Simulation summary

| formula | symmetry | case | method | remark | result |
|---|---|---|---|---|---|
| PtSbSe4 | C2/m, monoclinic | - | r²SCAN+rVV10 | - | Drude plasma energy ħΩ_p 2.19 eV; RMS Fermi velocity 2.68 ×10⁵ m/s; ρ0 × λ 29.2 ×10⁻¹⁶ Ω m²; ωp,min 1.93 eV; maximum plasma frequency 2.31 eV; resistivity–mean free path product along the best axis 26.2 ×10⁻¹⁶ Ω m² |
| GaAl7N8 | Cmmm | -2% biaxial strain in the (001) plane | PET-OMat-S (machine-learned potential) | - | mean κ_lat (T = 300 K) 34.25 W m⁻¹ K⁻¹; average lattice thermal conductivity of the isotopically pure crystal at 300 K 34.41 W m⁻¹ K⁻¹ |
| Au4SiBi | Cmcm, orthorhombic | - | r2SCAN | - | N(EF) 0.30 per eV per atom |
| monoclinic WO2 | P21/c, monoclinic | - | r²SCAN+U | - | stiffness matrix element C44 298 GPa; stiffness matrix element C55 99.5 GPa; stiffness matrix element C66 102 GPa; stiffness matrix element C15 -17.7 GPa; stiffness matrix element C25 -3.4 GPa; stiffness matrix element C35 -2.0 GPa |
| film of Pd4S(100) on InGaP2(112) [zincblende (110)] | - | - | r²SCAN+rVV10 | this method failed a lab check: work of separation | work of separation per unit area 2.68 J/m^2 |
| BiYO3 | C2/c, monoclinic | - | r2SCAN | - | hull distance 51 meV per atom; energy of cohesion 5.53 eV per atom; crystal density 7.02 g/cm3; ΔEf with SOC -2.467 eV per atom |
| BeCdS2 | I-42d, tetragonal | - | derived from a search for surface states (r²SCAN) | may differ on a face or cut of like energy | surface-to-bulk band gap ratio (semilocal DFT) 100 % |
| AgSrSi | P63/mmc, hexagonal | with the lattice vectors of SrCuSi | HSE06 | - | minimum optical phonon frequency ω_min at the Γ point (imaginary modes negative) 73.93 cm-1 |
| Tl2ThI2Br4 | C2/m | - | r²SCAN+rVV10 | - | mean net atomic charge of Tl from Bader analysis 0.71 e; mean net atomic charge of Th from Bader analysis 2.37 e; mean net atomic charge of I from Bader analysis -0.59 e; mean net atomic charge of Br from Bader analysis -0.65 e |
| Ga3LiAs2Te2 | P-4m2, tetragonal | - | r2SCAN | - | minimum optical phonon frequency ω_min at the Γ point (imaginary modes negative) 43.92 cm-1 |
| IrSb2 | P21/c, monoclinic | Ge_Sb, atomic position 4e: 0.16, 0.64, 0.32 | r²SCAN with HSE06 band edges | - | (0/-) defect level above the top of the valence band 0.01 eV; (0/-) defect level below the bottom of the conduction band 0.76 eV |
| MnN2O2 | P21/m, monoclinic | - | r²SCAN+rVV10 | - | stiffness matrix element C44 3.1 GPa; stiffness matrix element C55 0.6 GPa; stiffness matrix element C66 61.4 GPa; stiffness matrix element C15 -0.2 GPa; stiffness matrix element C25 0.1 GPa; stiffness matrix element C35 0.0 GPa |